{"compound": "In4GeSb2Te", "space_group": "I-42m", "method": "r2SCAN meta-GGA", "cell volume V (Z = 2) [Å³]": 544.3, "volume per atom [Å³]": 34.02}